Compound  Space group  Functional  Result
Cs2UBr6  Fm-3m  PET-OMat-S (machine-learned potential)  volume of the unit cell (Z = 4) 1503 Å³
orthorhombic ordered Mg₀.₅Zn₀.₅Ga₇  Cmmm, No. 65  r2SCAN meta-GGA  volume of the unit cell 564.2 Å³; number of atoms in the cell 32
cubic HgGa₂O₄  Fd-3m, No. 227  HSE06 hybrid DFT  volume of the unit cell (56 atoms) 654.6 Å³
monoclinic La₃Y₃Nb₂O₁₄  C2, No. 5  DFT-LDA  volume of the unit cell 583.0 Å³; number of formula units Z 2; volume per atom 13.25 Å³
cubic CsRb₃F₄  Pm-3m, No. 221  PET-MAD-S 1.6 (machine-learned potential)  volume of the unit cell 189.2 Å³; number of formula units Z 1
hexagonal Zr₄SnPN₂  P-6m2, No. 187  r2SCAN+SOC  volume of the unit cell (8 atoms) 130.4 Å³
tetragonal Zr₅Te₄  I4/m, No. 87  r2SCAN meta-GGA  volume of the unit cell (18 atoms) 457.8 Å³
orthorhombic Zr₂TiSi₆  C222, No. 21  DFT (PBEsol)  volume of the unit cell 279.0 Å³; number of formula units Z 2
hexagonal Mo₃AsP₂  P-62c, No. 190  r2SCAN meta-GGA  volume of the unit cell 180.0 Å³; number of formula units Z 2
rhombohedral AlBSb₂  R3m, No. 160  DFT (PBEsol)  volume of the unit cell (hexagonal axes) 281.4 Å³; number of atoms in the cell 12
monoclinic InAl₂AsSb₂  Cm, No. 8  r2SCAN meta-GGA  volume of the unit cell (12 atoms) 346.1 Å³; volume per atom 28.85 Å³
tetragonal CdZnGe₂P₄  I-4, No. 82  r2SCAN meta-GGA  volume of the unit cell 338.6 Å³; number of formula units Z 2